Calculations on a neutral missing vanadium atom (6-fold site) in V11W2 (R-3m) (W-rich environment, 52 atoms per supercell) with HSE (remark: doubtful: it includes the strain energy of another functional's geometry) yield a formation energy E_f of 2.78 eV.
Calculations on Ti5Si2Sb2 (Cmce) with r²SCAN yield a 3d-projected electron count per Ti site in the occupied bands of 3.0, a mean energy of the filled titanium 3d states measured from the Fermi level of -1.81 eV, a 3p-projected electron count per Si site in the occupied bands of 3.1, a mean energy of the filled silicon 3p states measured from the Fermi level of -3.44 eV, a 5s-projected electron count per Sb site in the occupied bands of 1.6 and a mean energy of the filled antimony 5s states measured from the Fermi level of -10.14 eV.
Calculations on Ti3ZnN (Cmcm) with phonons alone in r²SCAN, at 300 K yield an electronic mean free path ℓ at T = 300 K from r²SCAN, with any spin–orbit coupling correction included of 3.4 nm and a phonon-limited electrical resistivity at 300 K of 44.04 micro-ohm cm.
Calculations on TlMn2S4 (P2/m) with r²SCAN yield a NN Mn–S separation of 2.37 angstrom and a NN Tl–S separation of 3.17 angstrom.
With r²SCAN, we obtain for CuAg8 (C2/m) an average volume of copper atoms by Bader partitioning of 13.4 Å³ and an average volume of silver atoms by Bader partitioning of 17.1 Å³.
Calculations on R-3c LaAlO3(10-14) on Pnma Sb2S3(100) with r²SCAN+rVV10 with HSE06 band edges yield a valence band offset (LaAlO3 relative to Sb2S3) of -1.95 eV and a conduction band offset (LaAlO3 relative to Sb2S3) of 1.51 eV.
Calculations on BaFe4InO7 (P21) with r²SCAN+U yield an average volume of barium atoms by Bader partitioning of 23.9 Å³, an average volume of iron atoms by Bader partitioning of 10.7 Å³, an average volume of indium atoms by Bader partitioning of 11.8 Å³ and an average volume of oxygen atoms by Bader partitioning of 13.7 Å³.
Calculations on DyRuB2 (Pnma) with r²SCAN yield a C44 of 137 GPa, a C55 of 123 GPa and a C66 of 96.5 GPa.
Calculations on Ba3MnThS6 (R-3c) with r²SCAN+rVV10 yield a density-of-states mass of conduction electrons of 7.9 m0, a conduction-band effective DOS at 300 K of 5.6e+20 cm⁻³, a ΔE to next CB (same spin) of 0.00 eV, a hole effective mass of 2.8 m0, a DOS effective mass m*_DOS (holes) of 7.0 m0 and a N_v at 300 K of 4.6e+20 cm⁻³.
With r²SCAN, we obtain for PbGaPuO5 (C2/c) an energy above the convex hull of 82 meV per atom, an atomization energy per atom of 5.15 eV per atom, a calculated density of 8.16 g/cm³ and an E_form (SOC) of -2.260 eV per atom.
Calculations on HfZrO4 (P21) with r²SCAN yield an electric field gradient (EFG) V_zz at hafnium nuclei of 10.6 ×10²¹ V/m², an EFG asymmetry (Hf) of 0.99, a magnitude of the Hf quadrupole coupling constant of 864 MHz, a highest pure quadrupole resonance frequency of hafnium of 166 MHz, an electric field gradient (EFG) V_zz at zirconium nuclei of 4.10 ×10²¹ V/m² and an EFG asymmetry (Zr) of 0.95.
With r²SCAN, we obtain for Hf3PtC2 (C2/m) a formation energy ΔE_cp relative to the most competing phases of 80 meV per atom and a DOS at the Fermi level of 0.31 per eV per atom.